Computed values

formula; symmetry; functional; result
Bi2GeTe4; R3m; r2SCAN+rVV10; "volume of the unit cell (hexagonal axes) 687.9 Å³; number of formula units Z 3"
MgLu3Y2; P4/mmm; SevenNet-l3i5 (machine-learned potential); "volume of the unit cell 176.6 Å³; number of formula units Z 1"
Sn3Te; P4/mmm; GGA-PBEsol; volume of the unit cell (4 atoms) 116.6 Å³
C2VZr; R3m; r²SCAN; "volume of the unit cell (hexagonal axes) 165.7 Å³; number of formula units Z 3"
ordered Sn0.25Ge0.625Si0.125; R3m; PET-MAD-S 1.6 (machine-learned potential); "volume of the unit cell (hexagonal axes) 611.3 Å³; number of atoms in the cell 24"
NaSe3Tl; Cmc21; r2SCAN+rVV10; "volume of the unit cell 530.8 Å³; number of formula units Z 4"
FeLaO4Tb; Cmc21; PBE+U; "volume of the unit cell (28 atoms) 388.4 Å³; volume per atom 13.87 Å³"
BCo2Fe; Pnma; r²SCAN; "volume of the unit cell 152.3 Å³; number of atoms in the cell 16"
O3PbS3Sb2; Cm; r²SCAN; "volume of the unit cell (Z = 2) 343.2 Å³; volume per atom 19.07 Å³"
CdF6RbY; P312; GGA-PBEsol; volume of the unit cell (9 atoms) 179.2 Å³
silver subfluoride (Ag2F); P-3m1; r²SCAN; "volume of the unit cell 44.52 Å³; number of atoms in the cell 3; volume per atom 14.84 Å³"
IrNb; Cmmm; HSE12s; volume of the unit cell (8 atoms) 125.0 Å³
Zr3N4; Fd-3m; GGA-PBEsol; "volume of the unit cell 750.5 Å³; number of formula units Z 8"
BiCl5Li2; I4/m; AM05; "volume of the unit cell 406.9 Å³; number of formula units Z 2"
IrCuGe2; Pmc21; r²SCAN; "volume of the unit cell 121.7 Å³; number of atoms in the cell 8"
dilanthanum triselenide (La2Se3); R-3c; PET-OMat-S (machine-learned potential); "volume of the unit cell (hexagonal axes) 1015 Å³; number of atoms in the cell 30"